Computed values

| crystal | symmetry | case | method | electronic relative permittivity εel provided to AMSET |
|---|---|---|---|---|
| Li5SrMgBi2Sb | R3m | temperature: 600, bands: hse06, carriers: electrons, doping: 19 | perturbation theory (r2SCAN) | 10.3 |
| GaAgTeS | Cc | temperature: 900, bands: hse06, carriers: electrons, doping: 19 | perturbation theory (r2SCAN) | 8.1 |
| BaTa2Se4 | Pbcm | temperature: 600, bands: hse06, carriers: holes, doping: 19 | perturbation theory (r2SCAN) | 11.9 |
| SnGa2In2Te4 | C2 | temperature: 600, bands: hse06, carriers: electrons, doping: 19 | perturbation theory (r2SCAN) | 10.6 |
| Al4GaSb5 | Imm2 | - | perturbation theory (r2SCAN) | 11.0 |
| Sr3SbBO3 | P63/mmc | - | perturbation theory (r2SCAN) | 4.7 |